First-principles data

crystal	case	theory	E<sub>form</sub> (E<sub>F</sub> at midgap) [eV]
zinc silicate-III	hydrogen interstitial (H<sub>i</sub>), growth conditions most conducive to defect formation	r2SCAN with HSE06 band edges	0.40